Computed values

| formula | symmetry | functional | remark | net moment per formula unit [μB] |
|---|---|---|---|---|
| rhombohedral Ti24Ge5N21 | R3m | DFT (r2SCAN) | - | 0.00 |
| cubic iron cobalt silicide (FeCo3Si8) | Pm-3m | DFT (r2SCAN) | - | 0.00 |
| trigonal FeSrO6I | P312 | DFT (PBEsol) | not the ground state; doubtful: two programs disagree under PBEsol | 5.00 |
| hexagonal neodymium iridium gold silicide (NdIrAuSi3) | P-6m2 | LAK | another spin order may be lower | 3.56 |
| orthorhombic intermetallic FeCoPtMn5 | Pmm2 | DFT (PBEsol) | doubtful; another spin order may be lower | 1.32 |
| orthorhombic hafnium zirconium nitride (Hf2ZrN4) | Pnma | DFT (r2SCAN) | - | 0.00 |
| Mg2Rh3Si | P63/mmc | DFT (r2SCAN) | - | 0.00 |
| monoclinic strontium palladium tungsten oxide (Sr2PdWO6) | P2_1/c | DFT (r2SCAN) | - | 0.00 |
| Ba2GdSbO6 | Fm-3m | hybrid DFT (HSE06) | other calculations of this phase find no net moment | 7.0 |
| monoclinic BiBO3 | P2_1/c | r2SCAN+rVV10 | - | 0.00 |
| LiBC | P63/mmc | DFT (r2SCAN) | - | 0.00 |
| LiMg(HF2)3 | R-3m | DFT (PBE) | - | 0.00 |
| tetragonal sodium lithium molybdenum oxide (NaLi2MoO4) | P-42c | DFT (PBEsol) | another spin order may be lower | 1.00 |
| orthorhombic vanadium nickel phosphide (VNi3P3) | Pbca | r2SCAN+rVV10 | the magnetic order is undecided | 0.00 |
| tetragonal MgK2SiS4 | P4/nbm | r2SCAN+rVV10 | - | 0.00 |
| orthorhombic chromium gallium antimonide (CrGa2Sb2) | Ibam | DFT (r2SCAN) | other calculations of this phase find no net moment | 2.03 |
| tetragonal intermetallic ScPd15Pb4 | P4/mmm | DFT (r2SCAN) | - | 0.00 |
| orthorhombic intermetallic Y2Ni2Al | Immm | DFT (r2SCAN) | - | 0.00 |
| tetragonal magnesium cadmium telluride (MgCdTe2) | P-4m2 | vdW-DF3-opt2 | - | 0.00 |
| orthorhombic ruthenium tungsten oxide (RuWO4) | Pnc2 | r2SCAN+U | - | 0.00 |
| ottemannite Sn2S3 | - | r2SCAN+rVV10 | - | 0.00 |
| tetragonal intermetallic NbCo2Pd | I4/mmm | DFT (r2SCAN) | - | 0.00 |
| monoclinic intermetallic CoNi2Cu5 | C2/m | DFT (PBEsol) | another spin order may be lower | 2.31 |
| trigonal SnTl2TeO6 | P-31c | DFT (r2SCAN) | - | 0.00 |
| orthorhombic magnesium chromium oxide (Mg5Cr7O16) | Cmm2 | DFT (r2SCAN) | the magnetic order is undecided | 11.00 |
| Eu3PbO | Pm-3m | r2SCAN+rVV10 | - | 21.01 |
| tetragonal barium copper sulfide (BaCu2S2) | I4_1/amd | DFT (r2SCAN) | - | 0.00 |
| orthorhombic sodium lithium indium phosphide (Na2LiInP2) | Ibam | hybrid DFT (HSE06) | - | 0.00 |
| Sc2ZrTiCo4 | P4/mmm | BEEF-vdW | another spin order may be lower | 2.17 |
| cubic chromium arsenide (Cr2As) | Fm-3m | DFT (PBEsol) | not the ground state | 4.00 |
| ScNb2Se | P4/nmm | DFT (r2SCAN) | - | 0.00 |
| trigonal manganese niobium antimonide (MnNbSb2) | P-3m1 | DFT (PBEsol) | - | 3.45 |